Calculated properties

Task: estimate the PBEsol result for intermetallic Nb2Cd [Fmmm, #69].
Answer: square-wire resistivity ρ (w = 8 nm, T = 300 K) 26.3 μΩ·cm

Q: What does the Bethe-Salpeter equation (on r²SCAN's bands) give for Cs2Al[B(OH)4](OH)4 [P-4, #81] (gap: G0W0)?
A: The Bethe-Salpeter binding energy E_b of the first singlet exciton is 1.072 eV, the E(first bright exciton) − E(S_1) is 0.000 meV, the energy difference ΔE between the first non-dark singlet state and the lowest singlet state is 0.000 meV, the first bright exciton's total oscillator strength is 0.27 per nm³, the oscillator strength of the first bright exciton along its strongest polarization direction is 0.4 per nm³ and the singlet–triplet exchange splitting of the lowest exciton is 132.7 meV.

Task: estimate the WC result for zinc-blende GaAs [F-43m] (-3% biaxial strain in the (111) plane).
Answer: hole effective mass m_h* harmonically averaged over directions 0.084 m_e
Experimentally, unstrained GaAs (F-43m) has a hole mass of 0.45 m_e (valence band mass).

Task: estimate the r2SCAN result for ScFe3N [P4/mmm] (remark: the magnetic order is undecided).
Answer: magnetization M 1.6 μ_B/atom

Task: estimate the CHGNet 0.3.0 (machine-learned potential) result for the lithium titanium oxide Li3Ti8O16 [P-4m2, #115] (+1.5% axial strain in the [001] direction).
Answer: strain energy 0.532 meV atom⁻¹ and uniaxial stress (+ tensile, − compressive) 0.942 GPa

Task: estimate the PBE result for SrLaAsTe [P4/mmm].
Answer: theoretical density 5.35 g/cm³, formation energy ΔE_cp relative to the most competing phases 118 meV atom⁻¹ and atomisation energy per atom 4.35 eV per atom

Task: estimate the EAM (force field) result for intermetallic CoCuAl3 [P3m1, #156].
Answer: B_0 90 GPa

Q: What does r2SCAN give for the tin silicide SnSi3 [P3m1, #156] ((0001)-plane biaxial strain: -0.8%)?
A: The strain energy is 1.749 meV atom⁻¹ and the ⟨σ_∥⟩ (tension positive) is -1.521 GPa.

Q: What does SevenNet-0 (machine-learned potential) give for rubidium fluorosilicate (Rb2SiF6) [Fm-3m, #225]?
A: The V/N is 18 Å³ per atom.

Q: What does PBE give for the lanthanum vanadium arsenide La3VAs5 [P63/mcm, #193]?
A: The theoretical density is 6.74 g/cm³, the formation energy ΔE_cp relative to the most competing phases is 66 meV atom⁻¹, the atomisation energy per atom is 4.77 eV per atom and the DOS(E_F) is 0.68 per eV per atom.

Task: estimate the HSE06 result for PtHf2Se4S2 [P3m1, #156].
Answer: calculated direct gap E_g^dir 1.82 eV

Task: estimate the HSE06@PBE result for Li2PtCl6 [Fm-3m].
Answer: calculated energy gap 2.9 eV

Task: estimate the HSE06@PBE result for the chalcopyrite silver aluminium selenide (110) surface (4.2 Å thin film).
Answer: calculated energy gap 3.5 eV
Experimentally, bulk AgAlSe2 (chalcopyrite, I-42d) has a band gap of 2.55 eV.

Q: What does r2SCAN give for K2Li2TiS4 [P42/mcm]?
A: The electronic dielectric permittivity ε_el (r2SCAN meta-GGA) is 3.57.

Task: estimate the rSCAN result for Ga2AlP2As [Cm] (remark: doubtful).
Answer: average electron effective mass 0.36 m_e

Q: What does PBE+D3(BJ) give for a 2D sheet of tantalum(IV) sulfide (TaS2) [R-3m, #166] (thickness of 3 layers)?
A: The energy of cleavage is 0.6 J/m2.